When Ga4Mg7Ba2K2F24 in No. 227 is calculated with a learned potential, Reuss's bound at 300 K, on a structure that the potential relaxed and DFT didn't, the Reuss bulk modulus at 300 K from a machine-learning interatomic potential is 60.2 GPa.
When ReTiS3Se in No. 160 is calculated with LDA, the ΔEf is -0.91 eV per atom.
When Zr3CoCu2 in Cmmm is calculated with r²SCAN, the absorption cross section per particle volume (C_abs/V) for a small sphere immersed in water, 400 to 700 nm is 17 μm²/μm³ and the absorption cross section per particle volume (C_abs/V) for a small sphere immersed in water, 700 to 1350 nm is 6.3 μm²/μm³.
When TiNaKS3 in No. 63 is calculated with r2SCAN+rVV10 shifted to the HSE06 gap, the refractive index along the a axis at 589 nm is 2.31, the refractive index along the b axis at 589 nm is 2.35 and the RI at 589 nm (along c) is 2.76.
When Ta2BAs in No. 194 is calculated with r²SCAN, the Ta 5d partial density of states at the Fermi level per eV per Ta atom is 0.34, the B 2p partial density of states at the Fermi level per eV per B atom is 0.046, the As 4s partial density of states at the Fermi level per eV per As atom is 0.013 and the As 4p partial density of states at the Fermi level per eV per As atom is 0.051.
We ran HSE06 on Bi2IrCoHf2 in No. 6 and found that its computed direct gap Eg^dir is 0.85 eV, its computed SOC-corrected band gap is 0.77 eV and its computed smallest direct gap including spin–orbit coupling (SOC) is 0.77 eV.
When Cu4O3 in No. 141 is calculated with r²SCAN, the energy above the convex hull is 13 meV per atom, the crystal binding energy relative to isolated atoms is 4.09 eV per atom and the mass density is 6.06 g/cm^3. Measurements on Cu4O3 (I41/amd) find a density of 6.04 g/cm³ (paramelaconite, tetragonal).
We ran r²SCAN on BiRh3Mg2 in No. 164 and found that its EFG Vzz (Mg) is 0.20 ×10²¹ V/m², its EFG asymmetry parameter η at the Mg site is 0.00, its magnitude of the Mg quadrupole coupling constant is 0.953 MHz, its highest-frequency Mg NQR line is 0.286 MHz, its EFG Vzz (Bi) is -1.73 ×10²¹ V/m² and its EFG asymmetry parameter η at the Bi site is 0.00.
We ran r2SCAN+U on MnZnFrF6 in No. 74 and found that its Néel transition temperature is 25 K, its T_MFA is 94 K, its Weiss temperature is -88 K, its magnon bandwidth is 13 meV, its highest magnon speed is 6.8 km/s and its slowest magnon speed is 1.3 km/s.
We ran r2SCAN with HSE06 band edges on a Br interstitial (Br_{i}) in MgLi2Br4 in No. 65 and found that its (0/+) charge transition level above the VBM is 2.33 eV, its donor ionization energy (0/+) is 3.47 eV, its acceptor ionization energy (−/0) is 3.05 eV and its (−/0) charge transition level below the CBM is 2.76 eV.
When Cu2GeTe2Se in No. 36 is calculated with r2SCAN+rVV10, the n(Cu 3d) per atom summed over filled states is 9.8, the occupied Cu 3d band center relative to the Fermi level is -2.60 eV, the n(Ge 4s) per atom summed over filled states is 1.5, the occupied Ge 4s band center relative to the Fermi level is -9.72 eV, the n(Ge 4p) per atom summed over filled states is 2.3 and the n(Te 5s) per atom summed over filled states is 1.8.
When Fe2TlS3 in No. 11 is calculated with r2SCAN + SOC, the magnetocrystalline anisotropy constant is 0.11 MJ/m³ and the magnetocrystalline anisotropy energy is 0.048 meV per magnetic atom.